{"formula": "V2WMo", "sg": "F-43m", "xc": "r²SCAN", "cell volume V [Å³]": 231.5, "number of formula units Z": 4}
{"formula": "La2S3", "sg": "R-3", "xc": "PET-MAD-S 1.6 (machine-learned potential)", "cell volume V (hexagonal axes, 30 atoms) [Å³]": 946.2}